Calculated properties

HSE06 predicts that Nb on Ti's site in CaTiSiO5 [C2/c] (remark: further charges may be stable) has a transition level above valence band (+1/0) of 4.03 eV and a transition level below conduction band (+1/0) of 0.66 eV.

HSE06 predicts that $\mathrm{Cu_{i}}$ in cubic UO$_3$ [Pm$\bar{3}$m] (remark: The perfect crystal gains by a distortion that a defect or a carrier set off in another calculation, so it is probably unstable at 0 K, and these numbers are for the undistorted form) has a transition level above valence band (+3/+2) of 0.94 eV and a transition level below conduction band (+3/+2) of 2.30 eV.

r²SCAN gives the $\mathrm{S_{P}}$-$\mathrm{Si_{In}}$ associate in InP (remark: at or just beyond a band edge in HSE06) a transition level above valence band (+1/0) of 1.14 eV.

r2SCAN with HSE06 band edges predicts that a Dy-on-Ge substitution in ordered BeGeAs1.5P0.5 [No. 5] (remark: 4f levels left out) has a transition level above valence band (0/-1) of 0.04 eV and a transition level below conduction band (0/-1) of 1.29 eV.

HSE06 gives $\mathrm{Te_{i}}$ in NiAs-type MgTe [P6$_3$/mmc] (remark: further charges may be stable) a transition level above valence band (+2/0) of 0.06 eV and a transition level below conduction band (+2/0) of 1.45 eV.

r2SCAN with HSE06 band edges gives $\mathrm{Li_{Mg}}$ in rhombohedral WMg$_3$O$_6$ [R$\bar{3}$] a transition level above valence band (0/-1) of 1.44 eV and a transition level below conduction band (0/-1) of 3.37 eV.

DD-RSH-CAM gives $\mathrm{Si_{Ga}}$ in GaInO$_3$ II a transition level above valence band (+1/0) of 4.46 eV and a transition level below conduction band (+1/0) of 0.02 eV.

r²SCAN predicts that the $\mathrm{C_{Al}}$-$\mathrm{Mg_{Al}}$ associate in sapphire (Al$_2$O$_3$) (remark: C_Al–Mg_Al(-4) has rearranged away from the named sites; the host may rearrange around C_Al–Mg_Al(-4); C_Al–Mg_Al(-4) may not be converged; C_Al–Mg_Al(-5) has rearranged away from the named sites; the host may rearrange around C_Al–Mg_Al(-5); some electrons of C_Al–Mg_Al(-5) may be the host's own; C_Al–Mg_Al(-5) may not be converged) has a transition level above valence band (-4/-5) of 7.00 eV.

DD-RSH-CAM gives N on O's site in Li2CaGeO4 [I-42m] a transition level above valence band (+1/0) of 2.97 eV, a transition level below conduction band (+1/0) of 5.22 eV, a transition level above valence band (0/-1) of 4.37 eV and a transition level below conduction band (0/-1) of 3.82 eV.

HSE06 gives $\mathrm{Be_{i}}$ in tetragonal BeMgS$_2$ [I$\bar{4}$2d] (remark: further charges may be stable) a transition level above valence band (+2/0) of 3.25 eV and a transition level below conduction band (+2/0) of 0.93 eV.

HSE06 predicts that Si on Hf's site next to a vacancy of Zr in HfZrO4 [Pc] (an ordered alloy) (remark: the host may rearrange around Si_Hf–v_Zr(-1); Si_Hf–v_Zr(-4) may not be converged; Si_Hf–v_Zr can rearrange into a lower defect) has a transition level above valence band (-1/-4) of 1.62 eV and a transition level below conduction band (-1/-4) of 3.96 eV.

HSE06 gives $\mathrm{W_{Sb}}$ in weberite-type Ca$_2$Sb$_2$O$_7$ (site 4b, x/a = 0, y/b = 0, z/c = 0.5) (remark: further charges may be stable) a transition level above valence band (+1/0) of 3.10 eV and a transition level below conduction band (+1/0) of 0.68 eV.

r2SCAN+rVV10 with HSE06 band edges predicts that $\mathrm{V_{Cd}}$ in rhombohedral In$_4$CdAs$_4$Se [R3m] (remark: further charges may be stable) has a transition level above valence band (-1/-2) of 0.12 eV and a transition level below conduction band (-1/-2) of 0.32 eV.

HSE06 predicts that $\mathrm{C_{O}}$ in Al$_{42.86}$N$_{14.29}$O$_{42.86}$ glass (at.%) (averaged over sites) (remark: this method failed its lab check in oxides; a learned potential made the glass) has a transition level above valence band (0/-2) of 2.80 eV, a transition level below conduction band (0/-2) of 1.77 eV, a transition level above valence band (+2/-1) of 2.22 eV and a transition level below conduction band (+2/-1) of 2.35 eV.

r2SCAN with HSE06 band edges gives $\mathrm{S_{P}}$ in zincblende AlP [F$\bar{4}$3m] (remark: further charges may be stable) a transition level above valence band (+1/0) of 2.24 eV and a transition level below conduction band (+1/0) of 0.05 eV.

HSE06 gives Si on Al's site in InAl2Sb3 [Cc] (site 4a at 0.0 0.42 1.0) (remark: further charges may be stable) a transition level above valence band (+1/-1) of 1.48 eV and a transition level below conduction band (+1/-1) of 0.13 eV.

HSE06 predicts that Te on Sn's site in SrSnTeO6 [P312] (remark: further charges may be stable) has a transition level above valence band (+2/0) of 2.65 eV and a transition level below conduction band (+2/0) of 1.94 eV.

r2SCAN+rVV10 with HSE06 band edges predicts that Br vacancy in Cs3Bi2Br9 [P-3m1] (site 6i at 0.16 0.84 0.66) has a transition level above valence band (+1/0) of 1.87 eV, a transition level below conduction band (+1/0) of 1.27 eV, a transition level above valence band (0/-1) of 2.79 eV and a transition level below conduction band (0/-1) of 0.34 eV.

PBE0 gives the $\mathrm{Ca_{Hf}}$-$\mathrm{Si_{Hf}}$ associate in monoclinic HfO$_2$ [P2$_1$/c] (remark: some electrons of Ca_Hf–Si_Hf(-3) may be the host's own; some electrons of Ca_Hf–Si_Hf(-4) may be the host's own; Ca_Hf–Si_Hf(-4) may not be converged) a transition level above valence band (-3/-4) of 5.95 eV.

DD-RSH-CAM predicts that $\mathrm{V_{P}}$ in monoclinic SrP$_3$ [C2/m] (Wyckoff site 4i, x = 0.33, y = 0, z = 0.34) (remark: further charges may be stable) has a transition level above valence band (+1/0) of 0.95 eV and a transition level below conduction band (+1/0) of 0.03 eV.

r²SCAN gives $\mathrm{Ti_{Sn}}$ in Zn$_{20}$Sn$_{20}$O$_{60}$ glass (at.%) (averaged over sites) (remark: the same calculation in HSE06 failed its lab check; a learned potential made the glass) a transition level above valence band (+1/0) of -0.14 eV.

r2SCAN with HSE06 band edges predicts that the vanadium self-interstitial in tetragonal scheelite VBiO$_4$ has a transition level above valence band (+5/+4) of 1.52 eV, a transition level below conduction band (+5/+4) of 1.77 eV, a transition level above valence band (+4/+3) of 1.71 eV, a transition level below conduction band (+4/+3) of 1.58 eV, a transition level above valence band (+3/+2) of 1.97 eV and a transition level below conduction band (+3/+2) of 1.32 eV.

HSE06 gives $\mathrm{Br_{S}}$ in NbS$_3$-I (Wyckoff site 2i, x = 0.04, y = 0.13, z = 0.84) a transition level above valence band (+1/-1) of 0.47 eV and a transition level below conduction band (+1/-1) of 0.62 eV.

HSE06 gives $\mathrm{Al_{Si}}$ in monoclinic Ga$_2$SrSi$_2$O$_8$ [C2/c] (site (0.14, 0.42, 0.9), multiplicity 8, Wyckoff letter f) a transition level above valence band (+1/0) of 0.54 eV, a transition level below conduction band (+1/0) of 5.32 eV, a transition level above valence band (0/-1) of 0.96 eV and a transition level below conduction band (0/-1) of 4.90 eV.